Calculated properties

Compound  Symmetry  Functional  Remark  Result
Ag2IrCl2F4  P-1  r²SCAN  -  mean Ir spin magnetic moment including the spin polarization it induces 1 μ_B
Ca4LaZn5  P4/mmm, no. 123  r²SCAN  -  mean La spin magnetic moment including the spin polarization it induces 0.22 μ_B
FeK3S3  P21/c, no. 14  r²SCAN  -  mean Fe spin magnetic moment including the spin polarization it induces 4.69 μ_B
CrCs3H6  Fm-3m, no. 225  r²SCAN  -  mean Cr spin magnetic moment including the spin polarization it induces 3 μ_B
Ca2MoO4  Pbca, no. 61  r²SCAN  -  mean Mo spin magnetic moment including the spin polarization it induces 1.79 μ_B
CrO4Sr2  Pna21, no. 33  r²SCAN+U  Some of its fitted couplings may be false, so none of these values can be relied on  mean Cr spin magnetic moment including the spin polarization it induces 2 μ_B
In3Sc2  P4/m, no. 83  r²SCAN  -  mean Sc spin magnetic moment including the spin polarization it induces 0.15 μ_B
Ba3O6Rh  C2/m, no. 12  r²SCAN  -  mean Rh spin magnetic moment including the spin polarization it induces 3 μ_B
Cl2CuO12Te4Zn4  P-1, no. 2  r²SCAN+U  -  mean Cu spin magnetic moment including the spin polarization it induces 1 μ_B
MnO6RuZn  P42nm, no. 102  r²SCAN  -  mean Mn spin magnetic moment including the spin polarization it induces 2.75 μ_B; mean Ru spin magnetic moment including the spin polarization it induces 1.57 μ_B
VSiO(PO4)2  P4/ncc  r²SCAN+U  -  mean V spin magnetic moment including the spin polarization it induces 1 μ_B
FeTaZr2  P4mm, no. 99  r²SCAN  -  mean Fe spin magnetic moment including the spin polarization it induces 1.32 μ_B